Computed values

Ir$_{4}$RhY$_{2}$B$_{4}$ in Fmmm by r2SCAN -> V$_{zz}$ at the Y nucleus -6.74 ×10²¹ V/m², EFG asymmetry parameter η at the Y site 0.98, EFG asymmetry parameter η at the Rh site 0.95, V$_{zz}$ at the B nucleus 0.87 ×10²¹ V/m², EFG asymmetry parameter η at the B site 0.61
In$_{6}$PtY in P4/mmm by r2SCAN -> V$_{zz}$ at the Y nucleus 4.56 ×10²¹ V/m², EFG asymmetry parameter η at the Y site 0.00
MnZrHf$_{2}$ in P4/mmm by r2SCAN -> V$_{zz}$ at the Hf nucleus 1.10 ×10²¹ V/m², EFG asymmetry parameter η at the Hf site 0.00, magnitude of the Hf quadrupole coupling constant 89.9 MHz, highest Hf NQR frequency 19.3 MHz, V$_{zz}$ at the Zr nucleus -2.84 ×10²¹ V/m², EFG asymmetry parameter η at the Zr site 0.00
AlGaSrBa in Amm2 by r2SCAN -> V$_{zz}$ at the Ba nucleus -3.40 ×10²¹ V/m², EFG asymmetry parameter η at the Ba site 0.86, magnitude of the Ba quadrupole coupling constant 19.4 MHz, highest Ba NQR frequency 10.8 MHz, V$_{zz}$ at the Sr nucleus 2.31 ×10²¹ V/m², EFG asymmetry parameter η at the Sr site 0.15
Sn$_{2}$Cs$_{3}$Br$_{5}$Cl$_{2}$ in I4/mmm by r2SCAN+rVV10 -> V$_{zz}$ at the Sn nucleus -0.079 ×10²¹ V/m², EFG asymmetry parameter η at the Sn site 0.00, V$_{zz}$ at the Cl nucleus 6.05 ×10²¹ V/m², EFG asymmetry parameter η at the Cl site 0.00, magnitude of the Cl quadrupole coupling constant 11.9 MHz, highest Cl NQR frequency 5.97 MHz
NiMoTi$_{2}$ in P4/mmm by r2SCAN -> V$_{zz}$ at the Ti nucleus 2.43 ×10²¹ V/m², EFG asymmetry parameter η at the Ti site 0.33, magnitude of the Ti quadrupole coupling constant 14.5 MHz, highest Ti NQR frequency 3.07 MHz, V$_{zz}$ at the Mo nucleus -8.12 ×10²¹ V/m², EFG asymmetry parameter η at the Mo site 0.00
SrLaPt10 in Pmmm by r2SCAN -> V$_{zz}$ at the Sr nucleus 7.07 ×10²¹ V/m², EFG asymmetry parameter η at the Sr site 0.03, magnitude of the Sr quadrupole coupling constant 52.1 MHz, highest Sr NQR frequency 8.69 MHz, V$_{zz}$ at the La nucleus 14.1 ×10²¹ V/m², EFG asymmetry parameter η at the La site 0.05
ScZn5 in P6/mmm by r2SCAN -> V$_{zz}$ at the Sc nucleus 1.54 ×10²¹ V/m², EFG asymmetry parameter η at the Sc site 0.00, magnitude of the Sc quadrupole coupling constant 8.17 MHz, highest Sc NQR frequency 1.75 MHz
In$_{3}$Ag$_{2}$NiMg$_{3}$ in P$\bar{6}$2m by r2SCAN -> V$_{zz}$ at the Mg nucleus -0.28 ×10²¹ V/m², EFG asymmetry parameter η at the Mg site 0.17, magnitude of the Mg quadrupole coupling constant 1.33 MHz, highest Mg NQR frequency 0.397 MHz, V$_{zz}$ at the Ni nucleus 1.58 ×10²¹ V/m², EFG asymmetry parameter η at the Ni site 0.00
ZnRhBa$_{2}$N in P2$_{1}$/m by r2SCAN+rVV10 -> V$_{zz}$ at the Rh nucleus -2.83 ×10²¹ V/m², EFG asymmetry parameter η at the Rh site 0.04, V$_{zz}$ at the Zn nucleus -9.77 ×10²¹ V/m², EFG asymmetry parameter η at the Zn site 0.74, magnitude of the Zn quadrupole coupling constant 28.8 MHz, highest Zn NQR frequency 7.96 MHz
ReBaN$_{3}$ in C2/c by r2SCAN -> V$_{zz}$ at the Re nucleus 11.2 ×10²¹ V/m², EFG asymmetry parameter η at the Re site 0.57, magnitude of the Re quadrupole coupling constant 528 MHz, highest Re NQR frequency 150 MHz
Sr3YRhO6 in R-3c by r2SCAN -> V$_{zz}$ at the Rh nucleus 3.08 ×10²¹ V/m², EFG asymmetry parameter η at the Rh site 0.00, V$_{zz}$ at the O nucleus 8.03 ×10²¹ V/m², EFG asymmetry parameter η at the O site 0.16, magnitude of the O quadrupole coupling constant 4.97 MHz, highest O NQR frequency 1.48 MHz
Fr2RuBr6 in Fm-3m by r2SCAN+rVV10 -> V$_{zz}$ at the Fr nucleus -2.93 ×10²¹ V/m², EFG asymmetry parameter η at the Fr site 0.00, V$_{zz}$ at the Ru nucleus -20.1 ×10²¹ V/m², EFG asymmetry parameter η at the Ru site 0.00, magnitude of the Ru quadrupole coupling constant 223 MHz, highest Ru NQR frequency 66.9 MHz
Rh$_{4}$MgSi$_{6}$ in I$\bar{4}$2m by r2SCAN -> V$_{zz}$ at the Mg nucleus 1.96 ×10²¹ V/m², EFG asymmetry parameter η at the Mg site 0.00, magnitude of the Mg quadrupole coupling constant 9.41 MHz, highest Mg NQR frequency 2.82 MHz, V$_{zz}$ at the Rh nucleus 2.98 ×10²¹ V/m², EFG asymmetry parameter η at the Rh site 0.99
MgLa$_{3}$N$_{3}$ in P4/mmm by r2SCAN -> V$_{zz}$ at the Mg nucleus -3.23 ×10²¹ V/m², EFG asymmetry parameter η at the Mg site 0.00, magnitude of the Mg quadrupole coupling constant 15.5 MHz, highest Mg NQR frequency 4.66 MHz
PbGa$_{2}$At$_{6}$ in R3 by r2SCAN+rVV10 -> V$_{zz}$ at the Pb nucleus -3.15 ×10²¹ V/m², EFG asymmetry parameter η at the Pb site 0.00
BaRb$_{6}$Cl$_{8}$ in Fm$\bar{3}$m by r2SCAN+rVV10 -> V$_{zz}$ at the Rb nucleus 0.89 ×10²¹ V/m², EFG asymmetry parameter η at the Rb site 0.69, magnitude of the Rb quadrupole coupling constant 2.87 MHz, highest Rb NQR frequency 1.54 MHz, V$_{zz}$ at the Ba nucleus 0.00 ×10²¹ V/m²
Pt12Zn3Ga in P4/mmm by r2SCAN -> V$_{zz}$ at the Ga nucleus -0.25 ×10²¹ V/m², EFG asymmetry parameter η at the Ga site 0.00, magnitude of the Ga quadrupole coupling constant 1.02 MHz, highest Ga NQR frequency 0.508 MHz
GaHfSc$_{2}$ in P4/mmm by r2SCAN -> V$_{zz}$ at the Sc nucleus -0.89 ×10²¹ V/m², EFG asymmetry parameter η at the Sc site 0.00, magnitude of the Sc quadrupole coupling constant 4.76 MHz, highest Sc NQR frequency 1.02 MHz, V$_{zz}$ at the Hf nucleus 11.4 ×10²¹ V/m², EFG asymmetry parameter η at the Hf site 0.00
Ba$_{6}$Sb$_{2}$PSe in P2$_{1}$/c by r2SCAN+rVV10 -> V$_{zz}$ at the Sb nucleus -5.76 ×10²¹ V/m², EFG asymmetry parameter η at the Sb site 0.82, magnitude of the Sb quadrupole coupling constant 75.6 MHz, highest Sb NQR frequency 20.6 MHz, V$_{zz}$ at the P nucleus 1.51 ×10²¹ V/m², EFG asymmetry parameter η at the P site 0.84
Mn$_{6}$La$_{2}$BaSi$_{6}$ in I4/mmm by r2SCAN -> V$_{zz}$ at the Ba nucleus -3.38 ×10²¹ V/m², EFG asymmetry parameter η at the Ba site 0.00, magnitude of the Ba quadrupole coupling constant 19.3 MHz, highest Ba NQR frequency 9.64 MHz, V$_{zz}$ at the La nucleus -0.29 ×10²¹ V/m², EFG asymmetry parameter η at the La site 0.00
ZrPr$_{2}$Se$_{5}$ in Pnma by r2SCAN -> V$_{zz}$ at the Zr nucleus -4.57 ×10²¹ V/m², EFG asymmetry parameter η at the Zr site 0.97, magnitude of the Zr quadrupole coupling constant 19.4 MHz, highest Zr NQR frequency 5.17 MHz
Cu$_{2}$Ni$_{3}$ in R$\bar{3}$m by r2SCAN -> V$_{zz}$ at the Cu nucleus -0.17 ×10²¹ V/m², EFG asymmetry parameter η at the Cu site 0.00, magnitude of the Cu quadrupole coupling constant 0.886 MHz, highest Cu NQR frequency 0.443 MHz
La2PdPtSi4 in Amm2 by r2SCAN -> V$_{zz}$ at the Pd nucleus 2.40 ×10²¹ V/m², EFG asymmetry parameter η at the Pd site 0.90, magnitude of the Pd quadrupole coupling constant 38.2 MHz, highest Pd NQR frequency 10.3 MHz